Simulation summary

According to SevenNet-l3i5 (machine-learned potential), Mg3 Pb1 Se1 Te3 (space group Pmm2) has a conventional cell volume (8 atoms) of 287.9 Å³.
According to HISS, Ti2PbN (space group R-3m) has a cell volume (hexagonal axes) of 179.7 Å³, a number of atoms in the cell of 12 and a volume per atom of 14.98 Å³.
At the DFT (PBE) level, antiperovskite Pr3InN (space group Pm-3m) shows a volume of the conventional unit cell (Z = 1) of 132.1 Å³ and a volume per atom of 26.42 Å³.
At the hybrid DFT (HSE06) level, C1 N2 V2 W1 (space group I4/mmm) shows a unit cell volume of 109.3 Å³ and a number of formula units Z of 2.
According to r²SCAN+U, Cr1 O5 Ti2 (space group Cc) has a cell volume (Z = 4) of 337.3 Å³.
According to HSEsol, TaWCo3Cu (space group R3m) has a volume of the conventional unit cell (hexagonal axes) of 229.3 Å³ and a number of atoms in the cell of 18.
At the r²SCAN+U level, hexagonal RbMnCl3 (space group P63/mmc) shows a conventional cell volume of 798.3 Å³ and a number of atoms in the cell of 30.
According to MACE-MPA-0+D3(BJ) (machine-learned potential), Ge1 O8 Si2 Sn1 (space group P1) has a conventional cell volume of 196.4 Å³, a number of formula units Z of 1 and a volume per atom of 16.37 Å³.
According to DFT (r2SCAN), Cd2 In1 Na1 S2 Se2 (space group Fmm2) has a unit cell volume (32 atoms) of 886.6 Å³.
According to DFT (r2SCAN), Mn1 Rh5 V4 (space group P4/mmm) has a conventional cell volume (Z = 1) of 136.9 Å³.
According to DFT (PBEsol), Hf1 O2 Ti1 Zr2 (space group Cm) has a cell volume V of 350.8 Å³, a number of atoms in the cell of 24 and a volume per atom of 14.62 Å³.
According to hybrid DFT (HSE06), Al1 La1 Zn1 (space group C2/m) has a cell volume V of 280.8 Å³ and a number of atoms in the cell of 12.
According to DFT (r2SCAN), Ba1 Co2 S4 (space group I4/m) has a cell volume V of 304.1 Å³ and a number of atoms in the cell of 14.
According to DFT-LDA, As2 Be2 Mg1 (space group P-3m1) has a cell volume of 76.68 Å³ and a number of atoms in the cell of 5.
At the r²SCAN+U+rVV10 level, FeGeF7 (space group P21/c) shows a conventional cell volume of 457.9 Å³, a number of atoms in the cell of 36 and a volume per atom of 12.72 Å³.
At the PET-OMat-S (machine-learned potential) level, Ag2 Au5 In3 Ni2 (space group Imm2) shows a volume of the conventional unit cell (Z = 2) of 424.8 Å³.
According to DFT (r2SCAN), purple gold (Al2Au) has a cell volume V (12 atoms) of 218.3 Å³.
According to PET-OMat-S (machine-learned potential), TiPd2Zn (space group I4/mmm) has a conventional cell volume (Z = 2) of 119.3 Å³.
According to DFT (PBE), Cs4Pb4Sn5 (space group I4mm) has a volume of the unit cell (26 atoms) of 1265 Å³ and a volume per atom of 48.66 Å³.
According to DFT (r2SCAN), Ti1 Zn3 Zr2 (space group P4/mmm) has a unit cell volume of 103.7 Å³ and a number of formula units Z of 1.
At the MACE-MPA-0 (machine-learned potential) level, Ag1 Ca2 Rh2 (space group C2/m) shows a cell volume (Z = 2) of 217.4 Å³.
According to DFT (PBE), dhcp La has a cell volume V of 149.6 Å³ and a number of atoms in the cell of 4.
At the AM05 level, In4 P3 Sb1 Sn4 (space group P-43m) shows a volume of the unit cell of 332.2 Å³ and a number of formula units Z of 1.
According to DFT (r2SCAN), Ag3 Al1 Ge2 (space group P-4m2) has a volume of the unit cell (Z = 1) of 116.2 Å³ and a volume per atom of 19.36 Å³.